Computed values

Task: estimate the vdW-DF-cx result for InTe (space group R3m).
Answer: volume of the conventional unit cell (hexagonal axes) 430.0 Å³ and number of atoms in the cell 12